DFT results

At the rVV10 level, trigonal Hf3SSe2Te3 in P3m1 (-1.5% biaxial strain in the (0001) plane) shows a lowest zone-center optical phonon frequency (negative if imaginary) of 17.84 cm⁻¹.

According to r2SCAN+rVV10, δ-GaSe in P63mc has an elastic shear modulus of 20 GPa and an elastic modulus (E) of 49 GPa.

According to r2SCAN, tetragonal Rh2VGa in P4/mmm has an elastic shear modulus of 104 GPa, an elastic modulus (E) of 269 GPa, a lateral contraction ratio ν of 0.30, a D_calc of 10 g/cm3, a modulus of hydrostatic compression of 220 GPa and a universal anisotropic index of 0.67.

According to HSE06, rhombohedral AgUF6 in R-3 has a maximum absolute local magnetic moment on U (atomic-sphere integration) of 0.87 μ_B.

At the r2SCAN level, Ti4VCo5 in P4/mmm shows a minimum V–Co interatomic distance of 2.54 angstrom and a minimum Ti–Co interatomic distance of 2.56 angstrom.

At the r2SCAN level, monoclinic MgPd3Al6 in P21/m shows a Bader partial charge averaged over Mg sites of 1.58 e, a Bader partial charge averaged over Pd sites of -3.03 e and a Bader partial charge averaged over Al sites of 1.25 e.

At the HSE06 level, melt-quenched amorphous SiScON (28 at.% Si, 9.8 at.% Sc, 45.4 at.% O and 16.8 at.% N) (remark: a learned potential made the glass) shows a theoretical Eg (with band tails) of 4.402 eV.

According to r2SCAN, monoclinic Ba7RhAu4 in Cm has a per-atom electron population of the occupied Ba(5p) states of 6.0, a normalized first moment of the occupied Ba 5p projected density of states about EF of -14.24 eV, a per-atom electron population of the occupied Rh(4d) states of 9.1, a normalized first moment of the occupied Rh 4d projected density of states about EF of -1.65 eV, a per-atom electron population of the occupied Au(5d) states of 9.9 and a normalized first moment of the occupied Au 5d projected density of states about EF of -4.68 eV.

At the r2SCAN level, monoclinic MgAgGa4 in P2/m shows a real part of the relative permittivity at 633 nm of -31 and an absorptive part ε2 of the complex permittivity for 633 nm light of 27.

According to HSE06+D3(BJ), orthorhombic AsO2 in Pmna has a theoretical energy gap of 0.00 eV.

At the r2SCAN+U and HSE06 level, Mg5Ni3O8 in R-3m shows a high-frequency dielectric constant of 3.57, an ionic contribution to the dielectric constant of 6.54, a refraction index of 1.89, a Δn of 0.013, a normal-incidence reflectance below the band gap of 0.095 and an electronic polarisability of 16.3 Å³ per formula unit.

At the r2SCAN+rVV10 shifted to the HSE06 gap level, triclinic C6H20N6O8Pt in P-1 shows a refractive index in the long-wavelength limit of 1.67, a high-frequency dielectric constant of 2.77, an optical constant n at 589 nm of 1.69, a birefringence Δn at long wavelengths of 0.196, a birefringence at 589 nm of 0.216 and a V-number of 36.